Simulation summary

compound, space group, system, lab value, method, remark, result
(NH4)2PaF7, P21/c, "(001) surface, ending in half a plane of H over H", -, r2SCAN+rVV10, -, E_surf 0.35 J m-2
CdAl4As4Se, #160, "substitutional Li on the Cd site (Li_Cd), defect formation energy minimized over growth conditions", -, r2SCAN with HSE06 band edges, further charges may be stable, defect formation energy E^f for a mid-gap Fermi level 0.20 eV
Th2Ga, #140, -, -, r2SCAN+rVV10, -, calculated density 10.81 g/cm3; formation energy with respect to competing phases -8 meV atom⁻¹; cohesive energy of the solid 5.66 eV atom⁻¹; total DOS at the Fermi energy 0.83 per eV per atom
Mg3Ge3V2O12, #12, -, -, r2SCAN+U, -, calculated density 4.66 g/cm3; formation energy with respect to competing phases 20 meV atom⁻¹
ZnS (zinc sulfide), #160, "biaxial ε_∥ = +3%, (0001) plane", "unstrained ZnS (β, F-43m): band gap = 3.66 eV", DD-r2SCANH, -, calculated E_g (direct) 3.554 eV
Sr3BiF4(201) surface, #123, -, -, r2SCAN, -, E_surf 0.61 J m-2
R-3 Ba2BiSbO6(11-20) on Pm-3m BaSnO3(110), -, -, -, r2SCAN+rVV10, -, W_sep 2.60 J m-2; closest atomic contact across the interface 2.02 angstrom; interface dipole -0.287 eV
alpha-V2O5, Pmmn, at 600 K, -, r2SCAN+rVV10, -, lattice thermal conductivity κ_L in the a direction 5.5 W m⁻¹ K⁻¹; κ_ph ∥ b 3.4 W m⁻¹ K⁻¹; lattice thermal conductivity κ_l in the c direction 2.0 W m⁻¹ K⁻¹
NaCu2InTiSe4, #111, -, -, AK13, -, calculated E_g (direct) 1.818 eV
KAgHgBr5, #15, -, -, r2SCAN+rVV10, -, formation energy per atom -0.78 eV atom⁻¹
LiTaS3, Pnma, -, -, PET-OMAD-S (machine-learned potential), -, mean atomic volume 18.1 Å³ per atom
Sb2Se3(100) [Pnma]/Ba4As2O(001) [I4/mmm] junction, -, -, -, r2SCAN+rVV10, -, W_sep 0.76 J m-2; closest atomic contact across the interface 2.51 angstrom; interface dipole 1.09 eV
V2NiCu(110) surface, #123, slab thickness = 5.3 Å, -, r2SCAN, -, vacuum work function 4.25 eV
DyNiSn, #62, -, -, r2SCAN, -, L* value 72; colour parameter a* 3; CIE 1976 b* coordinate 1; chroma in the CIE L*a*b* colour space 4
AuAt, #12, -, -, r2SCAN + spin-orbit coupling, -, VB spin splitting 0.00 meV; linear spin-splitting coefficient for holes 0.00 eV Å; magnitude of the conduction-band spin splitting 0.00 meV; SOC-induced spin-splitting parameter α (conduction band) 0.00 eV Å
ordered In0.8Ga0.2P, #119, -, "In0.8Ga0.2P (alloy, F-43m): band gap = 1.54 eV (single crystal, 300 K, direct, absorption)", HSE06, -, calculated lowest direct bandgap 1.48 eV; bandgap calculated with spin–orbit coupling (SOC) 1.44 eV; calculated density 4.62 g/cm3; formation energy with respect to competing phases 17 meV atom⁻¹
C19H24N4O2, P1, -, -, r2SCAN+rVV10 shifted to the HSE06 gap, -, optical absorption edge at 1 μm⁻¹ (direct transitions only) 5.00 eV; calculated absorption onset relative to the band gap 0.13 eV; optical absorption edge at 10 μm⁻¹ (direct transitions only) 5.43 eV; absorption coefficient at 589 nm from direct transitions 0.00 per μm; ideal solar conversion efficiency of a 0.5 micron thick PV cell without phonon-assisted absorption 0.0 %
SrHo2S4, Pnma, -, -, r2SCAN, 4f levels left out, slope of E_g versus pressure -48.3 meV/GPa; calculated band-gap deformation potential dE_g/d ln V 3.15 eV; calculated dE_g^dir/d ln V 3.15 eV; bulk modulus 65.1 GPa
RbGd(SO4)2·H2O, #14, -, -, r2SCAN, -, V_zz(Rb) 2.31 ×10²¹ V/m²; rubidium electric field gradient (EFG) asymmetry parameter 0.50; Rb quadrupolar coupling constant C_Q (absolute value) 7.46 MHz; highest NQR transition frequency for Rb 3.88 MHz; V_zz(Gd) -4.05 ×10²¹ V/m²; gadolinium electric field gradient (EFG) asymmetry parameter 0.87
In4AsPBi2, I-4, -0.75% biaxial strain in the (001) plane, -, PBEsol, -, lowest optical-branch frequency at the BZ center (negative for an imaginary mode) 29.32 cm-1
Fe2Al9(102) surface, #14, -, -, r2SCAN, -, vacuum work function 4.28 eV
KLuGeS3, #11, -, -, r2SCAN+rVV10, -, convex hull distance ΔE_hull 35 meV atom⁻¹; cohesive energy of the solid 4.65 eV atom⁻¹; calculated density 4.17 g/cm3
Fe3GaAl2, #47, -, -, r2SCAN, -, n(Fe 3d) per atom summed over filled states 6.9; E_F-referenced center of mass of the occupied Fe 3d partial DOS -2.40 eV; n(Ga 4s) per atom summed over filled states 1.1; E_F-referenced center of mass of the occupied Ga 4s partial DOS -7.64 eV; n(Ga 4p) per atom summed over filled states 2.5; E_F-referenced center of mass of the occupied Ga 4p partial DOS -4.31 eV
ordered BaHf0.5Zr0.5O3, #225, -, -, r2SCAN shifted to the HSE06 gap, -, optical absorption edge at 10 μm⁻¹ (direct transitions only) 5.72 eV; absorption coefficient at 589 nm from direct transitions 0.00 per μm; ideal solar conversion efficiency of a 0.5 micron thick PV cell without phonon-assisted absorption 0.0 %